RuAl₃ [P6₃/mmc] by r²SCAN → volume of the unit cell (Z = 2) 121.8 Å³, volume per atom 15.22 Å³
cesium orthoarsenate [Pmmn] by GGA-PBE → volume of the unit cell 394.6 Å³, number of formula units Z 2
MgNiGa5 [P4/mmm] by GGA-PBEsol → volume of the unit cell 113.5 Å³, number of formula units Z 1, volume per atom 16.21 Å³
PdNi₂Al₃ [P4/mmm] by r2SCAN+rVV10 → volume of the unit cell (Z = 1) 74.93 Å³
Hg2SeTe [R-3m] by MACE-MPA-0 (machine-learned potential) → volume of the unit cell (hexagonal axes) 324.9 Å³, number of formula units Z 3
RuSb₂O₆ [P4₂/mnm] by r²SCAN → volume of the unit cell 209.7 Å³, number of formula units Z 2
Sc₂CoSnGe [C2/m] by r²SCAN → volume of the unit cell (Z = 4) 369.9 Å³
Zr₂TiN₃ [P3̄m1] by r²SCAN → volume of the unit cell 67.32 Å³, number of formula units Z 1
Ga₂NP [P4̄m2] by GGA-PBEsol → volume of the unit cell (Z = 2) 122.2 Å³, volume per atom 15.28 Å³
La2RuCu3Ga4 [P-4m2] by r²SCAN → volume of the unit cell (10 atoms) 183.4 Å³
TlSc3N2 [P63/mmc] by r²SCAN → volume of the unit cell 182.6 Å³, number of atoms in the cell 12, volume per atom 15.22 Å³
BaMgBiCl [P4/nmm] by MACE-MPA-0 (machine-learned potential) → volume of the unit cell 296.6 Å³, number of atoms in the cell 8
K₄FeOsRu₂O₁₂ [R3m] by r²SCAN → volume of the unit cell (hexagonal axes) 715.2 Å³, number of atoms in the cell 60, volume per atom 11.92 Å³
WTa₂Mo₂C₅ [R3m] by GGA-PBEsol → volume of the unit cell (hexagonal axes, 30 atoms) 315.4 Å³
Mn4HgSTe4 [R3m] by r²SCAN (remark: not the ground state) → volume of the unit cell (hexagonal axes) 922.7 Å³, number of atoms in the cell 30
Ni3As [Cmcm] by r²SCAN → volume of the unit cell (Z = 4) 189.4 Å³, volume per atom 11.84 Å³